Compound; Space group; Functional; Spin contribution to the magnetization [T]
Pd2CuO5; C2/c; r2SCAN+SOC; 0.14
Ni8Fe2As; C2/m; r2SCAN+SOC; 1.02
SrMnP2O8; P-3; r2SCAN+SOC; 0.25
Ti2CaS4; C2/m; r2SCAN+SOC; 0.16